Calculations on orthorhombic CsBF4 [Pnma, orthorhombic] with DFT-r2SCAN yield a maximum phonon wavenumber of 1154 cm^-1, an ωLO,max at Γ of 1154 cm^-1, an arithmetic mean of the phonon frequencies of 382 cm^-1, an equivalent Debye temperature for the first phonon frequency moment of 733 K, a largest gap in the phonon spectrum of 252 cm^-1 and a vibrational energy at 0 K of 71.0 meV per atom.
Calculations on Pt3Sn(111) on C(110) (diamond structure) with r²SCAN+rVV10 (remark: this method failed its lab check) yield an ideal work of separation of 3.14 J/m^2, a work of adhesion (capped at twice the metal surface energy) of 3.14 J/m^2 and a wetting angle of 33 °.
With SevenNet-0 (machine-learned potential), we obtain for a neutral Cu vacancy (site 2 of 3) in orthorhombic Cu2O3 [Cmmm, orthorhombic] (Cu-rich case, periodic cell with 30 atoms) an E_form of 3.56 eV.
With DFT-r2SCAN, we obtain for Zr2Pd3 [Cmcm] a principal component of the electric field gradient at the zirconium site of 2.47 ×10²¹ V/m², a quadrupole asymmetry parameter for zirconium of 0.30, an absolute value of the nuclear quadrupole coupling constant of zirconium of 10.5 MHz and a highest-frequency Zr NQR line of 3.10 MHz.
Calculations on hexagonal Y3NiPt2Pb3 [P-62m, hexagonal] with DFT-r2SCAN yield a principal component of the electric field gradient at the lead site of 9.68 ×10²¹ V/m² and a quadrupole asymmetry parameter for lead of 0.88.
Calculations on a W atom occupying a Nb lattice site in monoclinic AlNbO4 [C2/m, monoclinic] with r²SCAN with HSE06 band edges (remark: further charges may be stable) yield an ε(0/+1) − Ev of 4.08 eV.
Calculations on tetragonal AlAm3O5 [I4/mcm, tetragonal] with DFT-r2SCAN yield a density of states at the Fermi energy of 0.64 per eV per atom.
Calculations on orthorhombic K2Ag2TiSe4 [C222, orthorhombic] with B3PW91 yield a lowest photon energy hν with α ≥ 10 μm⁻¹ of 3.374 eV, a reflectance (589 nm) of 17.06 %, a n(589 nm) of 2.407, an imaginary part of the refractive index at 589 nm of 0.000, a n(193 nm) of 2.025 and an imaginary part of the refractive index at 193 nm of 0.856.
With r²SCAN+U+rVV10, we obtain for KMnSnCl5 [C2/c] a largest sphere-integrated spin magnetic moment of 4.33 μ_B.
With r²SCAN with spin–orbit coupling, we obtain for orthorhombic ScB2C2 [Pbam, orthorhombic] (remark: The undoped crystal's own electrons and holes change the coefficient by 10 μV/K or more up to 10²¹ per cm³ at 300 K, up to 10²¹ at 600 K and up to 10²¹ at 900 K, and the second set's often at heavier doping and lower temperature too. Those values, of which some even have their sign reversed, hang on the overlap, and on giving electrons and holes the same relaxation time. r2SCAN can close a real gap) an intrinsic c-axis conductivity per unit relaxation time (σc/τ) at T = 300 K of 630 ×10¹⁸ per Ω m s, an intrinsic c-axis conductivity per unit relaxation time (σc/τ) at T = 600 K of 620 ×10¹⁸ per Ω m s and an intrinsic c-axis conductivity per unit relaxation time (σc/τ) at T = 900 K of 620 ×10¹⁸ per Ω m s.
Calculations on an interstitial H atom in orthorhombic SrSnS3 [Pnma, orthorhombic] (growth conditions most conducive to defect formation) with r²SCAN with HSE06 band edges (remark: further charges may be stable) yield a defect formation energy at the valence band maximum (q = +1) of -0.05 eV and a defect formation energy at the valence band maximum (q = -1) of 3.25 eV.
Calculations on ZrNb3O6 [R-3] with DFT-r2SCAN yield a 1D u_rms(Zr) at 298 K of 0.058 angstrom, a 1D u_rms(Nb) at 298 K of 0.055 angstrom and a 1D u_rms(O) at 298 K of 0.075 angstrom.